Calculated properties

amorphous Al84Nb16 oxide was studied in r²SCAN+rVV10 (remark: a learned potential made the glass), where its Cahill-Pohl minimum thermal conductivity at 300 K equals 1.4 W/(m K), its Cahill-Pohl minimum thermal conductivity at high temperature equals 1.8 W/(m K), its longitudinal speed of sound equals 7.45 km/s and its transverse speed of sound equals 4.10 km/s.